We ran r2SCAN on Pt6Ga8Si (space group R-3) (remark: metallic, and in good metals electrons carry most of the heat) and found that its ratio of bulk to shear moduli (K/G) is 3.37, its vl is 4.25 km/s, its sound velocity vT (shear mode) is 1.96 km/s, its Debye-averaged speed of sound is 2.21 km/s, its Debye temperature (ΘD) is 260 K and its minimum phonon thermal conductivity is 0.71 W m-1 K-1.

When LaCrTeO6 (space group P-31c, no. 163) is calculated with r²SCAN+U, the rate of change of the band gap with pressure is 17.9 meV/GPa, the calculated band gap volume deformation potential is -2.57 eV, the calculated logarithmic volume derivative of the minimum direct bandgap is -2.70 eV, the volume scaling exponent of the magnetic moment is 0.13 and the hydrostatic bulk modulus is 143 GPa.